Ni6MoSc in No. 25 by r2SCAN => bulk modulus B 201 GPa